Calculated properties

| formula | symmetry | system | theory | result |
|---|---|---|---|---|
| Co2CuY2 | C2/c, #15 | - | r²SCAN + spin-orbit coupling | orbital moments (spins along b, Y) 0.000 μB; orbital moments (spins along b, Co) 0.061 μB |
| Cu3Nb2O8 (12-2) | P-1, #2 | top layer CuO3, then CuNb2O2, from the bulk band edges | DFT-r2SCAN | surface electron affinity 5.28 eV |
| Cu2MnZn6 | C2/m, #12 | - | DFT-r2SCAN | elastic constant (C44) 49.6 GPa; elastic constant (C55) 58.4 GPa; elastic constant (C66) 60.3 GPa; elastic constant (C15) -3.2 GPa; elastic constant (C25) 5.3 GPa; elastic constant (C35) -2.0 GPa |
| C22H28I2N4O2PtS2 | P-1, #2 | - | r²SCAN+rVV10 | field gradient Vzz (O) -15.3 ×10²¹ V/m²; field gradient's asymmetry (O) 0.13; quadrupole coupling size (O) 9.45 MHz; highest NQR line (O) 2.83 MHz; field gradient Vzz (S) 18.4 ×10²¹ V/m²; field gradient's asymmetry (S) 0.36 |
| Ca2Ga2In3 | C2/m, #12 | - | DFT-r2SCAN | electrons per atom (filled shells, Ga 4p) 2.6; band centre from the Fermi level (filled shells, Ga 4p) -2.71 eV |
| cesium metavanadate | Pbcm, #57 | - | DFT-r2SCAN | electronic permittivity 3.08; ionic permittivity 4.20; refractive index 1.76; birefringence 0.089; reflectance below the gap 0.075; electronic polarisability 9.50 Å³ per formula unit |
| Fe4Al13 | C2/m | - | DFT-r2SCAN | states at the Fermi level per eV per atom of its element (Fe 3d) 0.65; states at the Fermi level per eV per atom of its element (Al 3p) 0.12 |
| C6Ta5Zr | C2/m, #12 | - | DFT-r2SCAN | plasma frequency 6.81 eV; rms Fermi velocity 8.40 ×10⁵ m/s; resistivity times mean free path 9.19 ×10⁻¹⁶ Ω m²; lowest plasma frequency 6.48 eV; highest plasma frequency 7.00 eV; resistivity times mean free path along best axis 8.70 ×10⁻¹⁶ Ω m² |